Calculated properties

Task: estimate the DFT-PBE result for Ca2NiZnP2 (P-6m2).
Answer: density 3.82 g/cm³, energy above competing phases 68 meV/atom, cohesive energy 3.61 eV/atom and states at Fermi level 0.42 per eV per atom

Q: What does r2SCAN+rVV10 give for LaHSe (P63/mmc)?
A: The density is 6.19 g/cm³ and the cohesive energy is 4.87 eV/atom.